First-principles data

DFT-LDA predicts that Co2Pt7 (Fmmm) has a magnetic moment of 0.64 μB per atom. r2SCAN meta-GGA gives Mn2Al2O7 (P-1) an E_form of -2.58 eV atom⁻¹. r²SCAN + SOC predicts that Tl₂CeS₃ (No. 12) has a spin-splitting energy ΔE (VB) of 0.00 meV, a linear-in-k valence-band spin-splitting parameter of 0.00 eV Å, an energy separation of the spin-split conduction bands of 0.00 meV and a CB spin-splitting coefficient α of 0.00 eV Å. HSE06 hybrid DFT predicts that LiTlMnBr4 (I-4) has a largest sphere-integrated Mn moment magnitude of 4.47 μB. vdW-DF2 predicts that TiZrPtSe₆ (No. 149) has a softest optical mode frequency at q = 0 (negative if unstable) of -38.58 1/cm. r²SCAN+rVV10 predicts that Ba₂IrSi (No. 160) has an E_form of -0.53 eV atom⁻¹. r²SCAN+rVV10 predicts that Ba₂AgAuP₂ (No. 187) has an interband contribution to ε2 at 3 eV of 9.8 and an interband contribution to ε2 at 5 eV of 7.0. G0W0@r²SCAN (with r²SCAN's spin-orbit coupling added) gives SbTeI (antimony telluroiodide) (No. 156) a calculated minimum direct band gap (G0W0+SOC) of 0.91 eV and a lowest direct bandgap relative to the fundamental bandgap (one-shot GW with spin-orbit interaction) of 0.00 eV. r2SCAN meta-GGA predicts that ordered LaIr₂Sn₀.₅Ge₁.₅ (No. 115) has a Ge 4p projected DOS at the Fermi level (states/eV per Ge atom) of 0.29. AMSET without the carriers' screening of phonons (r²SCAN's bands fitted to HSE06's, with spin-orbit coupling) predicts that ZrSnTe₃ (No. 70) (temperature: 600, bands: hse06, carriers: holes, doping: 19) has an AMSET best-axis power factor S²σ at optimal hole doping at 600 K of 20.7 μW/(cm K²), a best-to-worst-axis S²σ ratio at 600 K from AMSET, at the hole concentration that maximises the best-axis S²σ of 2.7 and a maximum p-type thermoelectric figure of merit at 600 K (assumed κL) of 0.67. r²SCAN with HSE06 band edges predicts that a lithium atom occupying a cadmium lattice site (Li_Cd) in Cu₂CdGeSeS₃ (No. 8) (at the allowed chemical potentials that minimize its formation energy) has a defect formation energy at mid-gap of 0.22 eV. HSE06 hybrid DFT predicts that the magnesium-vacancy pair (Mg_B–Vac_B) in hexagonal boron nitride (remark: Mg_B–v_B(-2) may not be converged; Mg_B–v_B can rearrange into a lower defect; v_B can rearrange into a lower defect) has a complex binding energy (Mg_B⁻¹ + Vac_B⁻¹ ⇌ (Mg_B–Vac_B)⁻², energy cost of separating the pair) of 1.88 eV. r2SCAN meta-GGA predicts that SrRhSn5 (P4/mmm) has a stiffness matrix element C11 of 107 GPa, a stiffness matrix element C12 of 42.0 GPa, a stiffness matrix element C13 of 44.4 GPa, a stiffness matrix element C33 of 97.8 GPa, a stiffness matrix element C44 of 29.9 GPa and a stiffness matrix element C66 of 36.9 GPa. r2SCAN meta-GGA predicts that CuS₃O₉ (No. 9) has a high-frequency edge of the phonon DOS of 1374 1/cm, a maximum longitudinal phonon frequency at the Gamma point of 1374 1/cm, an average phonon frequency of 486 1/cm, a Debye temp. (from avg. phonon frequency) of 933 K, a widest phononic band gap of 213 1/cm and a zero-point vibrational energy of 90.5 meV atom⁻¹. r²SCAN+U+rVV10 gives MnAl₂I₆Cl₂ (No. 12) a Mn 3d PDOS per atom integrated over occupied states of 5.2, a DOS-weighted average of E − E_VBM over occupied Mn 3d states of -3.88 eV, an Al 3p PDOS per atom integrated over occupied states of 1.7, an I 5p PDOS per atom integrated over occupied states of 5.3, a DOS-weighted average of E − E_VBM over occupied I 5p states of -1.56 eV and a Cl 3p PDOS per atom integrated over occupied states of 5.5. r2SCAN meta-GGA gives Pr₂CBr (No. 194) an interband contribution to ε2 at 0.5 eV of 0.00, an interband contribution to ε2 at 0.75 eV of 0.17, an interband contribution to ε2 at 1 eV of 1.8, an interband contribution to ε2 at 1.25 eV of 3.8, an interband contribution to ε2 at 1.5 eV of 3.8 and an interband contribution to ε2 at 2 eV of 5.2. HSE06 hybrid DFT predicts that Co₄CdInGe₄ (No. 12) (remark: doubtful: the cell and its end members may not have kept one structure) has a Co₂CdGe₂–Co₂InGe₂ mixing energy (P-3m1 endmembers as reference) of -1.924 meV atom⁻¹. r2SCAN meta-GGA predicts that MgV₂Rh₉ (No. 123) has a g(EF) of 0.81 per eV per atom. r²SCAN+rVV10 gives non-crystalline ZrLaON (34 at.% Zr, 1.8 at.% La, 51.4 at.% O and 12.8 at.% N) (remark: a learned potential made the glass; this method failed its lab check; its conductivities tend to be low) an Allen-Feldman thermal conductivity at 100 K of 0.484 W m-1 K-1, an Allen-Feldman thermal conductivity at 150 K of 0.685 W m-1 K-1, an Allen-Feldman thermal conductivity at 200 K of 0.827 W m-1 K-1, an Allen-Feldman thermal conductivity at 250 K of 0.925 W m-1 K-1, an Allen-Feldman thermal conductivity at 400 K of 1.08 W m-1 K-1 and an Allen-Feldman thermal conductivity at 500 K of 1.12 W m-1 K-1. r²SCAN+rVV10 predicts that tetragonal AgInS₂(110)/tetragonal ZnSnP₂(110) (remark: not checked against measurements) has a barrier height for holes going from AgInS₂ to ZnSnP₂ of -0.36 eV and a barrier height for electrons going from ZnSnP₂ to AgInS₂ of -0.86 eV. r2SCAN meta-GGA predicts that RbAgO₂ (No. 63) (temperature: 300, carriers: electrons, doping: 19) has an AMSET-calculated n-type mobility at 300 K along the axis with the second-highest mobility of 1 cm2/V·s, a fraction of electron scattering due to polar phonons in the pure crystal at 300 K of 98 %, an intrinsic electron–polar-phonon scattering rate at 300 K of 388.1 per ps, an AMSET-calculated mobility at 300 K for an electron concentration of 10¹⁹ cm⁻³ of 4 cm2/V·s, an AMSET n-type conductivity at 300 K for n = 10¹⁹ cm⁻³ of 6 S/cm and an AMSET-calculated best-axis power factor (PF) at 300 K, maximized over electron concentration of 20.9 μW/(cm K²). r²SCAN+U predicts that Sr₂YCu₂CrO₈ (No. 123) has a magnitude of the Cr quadrupole coupling constant of 13.6 MHz and a highest-frequency Cr NQR line of 6.80 MHz. G0W0@r²SCAN predicts that Sm2OS2 (P21/c) (remark: 4f levels left out) has a minimum direct band gap Eg (G0W0 on r2SCAN) of 4.08 eV and an Eg,dir − Eg (G0W0 on r2SCAN) of 0.13 eV. r2SCAN meta-GGA predicts that Ga₁₁O₁₅N (No. 1) has an E_hull of 43 meV atom⁻¹, an E_coh per atom of 4.85 eV atom⁻¹ and a density of 6.07 g/cm^3.